Computed values

Ba2SnTe3 (C2/c)
functional: r2SCAN+rVV10
unit cell volume (Z = 4): 963.8 Å³
volume per atom: 40.16 Å³

antiperovskite Lu3InN (Pm-3m)
functional: DFT-r2SCAN
unit cell volume (5 atoms): 101.0 Å³

lithium arsenide (#225)
functional: DFT (LDA)
unit cell volume: 218.0 Å³
number of formula units Z: 4
volume per atom: 13.63 Å³

wurtzite aluminum nitride (#186)
functional: DFT-r2SCAN
unit cell volume (4 atoms): 41.52 Å³

rock-salt KBr (Fm-3m)
functional: vdW-DF-cx
unit cell volume (Z = 4): 287.6 Å³
volume per atom: 35.95 Å³

FeNa$_4$O$_2$F$_3$ (#12)
functional: r2SCAN+U
unit cell volume (Z = 4): 458.0 Å³

BaGa2MoS6 (P1)
functional: DFT-r2SCAN
unit cell volume (Z = 8): 1971 Å³
volume per atom: 24.64 Å³

LiBS2 (I-42d)
functional: DFT (LDA)
unit cell volume (16 atoms): 225.3 Å³
volume per atom: 14.08 Å³

InAgLa$_6$ (#187)
functional: DFT-r2SCAN
unit cell volume (8 atoms): 254.0 Å³

kesterite-type copper zinc germanium selenide
functional: HSEsol
unit cell volume (Z = 2): 341.0 Å³

Be$_3$Mo (#166)
functional: DFT-r2SCAN
unit cell volume (hexagonal axes): 346.7 Å³
number of atoms in the cell: 36

Ga$_2$Sc$_3$Y$_2$N$_7$ (#107)
functional: DFT-PBEsol
unit cell volume: 332.3 Å³
number of formula units Z: 2

lead bromide (#166)
functional: rVV10
unit cell volume (hexagonal axes): 321.2 Å³
number of atoms in the cell: 9

HgMg$_{15}$Ge$_8$Si$_8$N$_{32}$ (#1)
functional: r2SCANh
unit cell volume (64 atoms): 713.0 Å³
volume per atom: 11.14 Å³

ZnLa$_2$SiO$_6$ (#123)
functional: MACE-MPA-0 (machine-learned potential)
unit cell volume (10 atoms): 115.3 Å³

CsYMnCl6 (P-31c)
functional: DFT-HSE06
unit cell volume (Z = 2): 623.6 Å³
volume per atom: 34.64 Å³